According to r2SCAN, trigonal Y2Pd12Si7 (P-3) has a second-order elastic constant C15 of 0.5 GPa.

According to r2SCAN, monoclinic HoNi2B2 (C2/c) has a second-order elastic constant C44 of 86.5 GPa, a second-order elastic constant C55 of 90.8 GPa, a second-order elastic constant C66 of 71.4 GPa, a second-order elastic constant C15 of 4.0 GPa, a second-order elastic constant C25 of -18.5 GPa and a second-order elastic constant C35 of 3.8 GPa.

At the r2SCAN+rVV10 and r2SCAN level, rhombohedral MgCdTeSe (R3m) shows a second-order elastic constant C11 of 70.0 GPa, a second-order elastic constant C12 of 35.1 GPa, a second-order elastic constant C13 of 30.1 GPa, a second-order elastic constant C33 of 71.7 GPa, a second-order elastic constant C44 of 12.3 GPa and a second-order elastic constant C14 of -6.1 GPa.

At the r2SCAN level, VNiIr (Cm) shows a second-order elastic constant C11 of 418 GPa, a second-order elastic constant C12 of 242 GPa, a second-order elastic constant C13 of 168 GPa, a second-order elastic constant C22 of 360 GPa, a second-order elastic constant C23 of 218 GPa and a second-order elastic constant C33 of 427 GPa.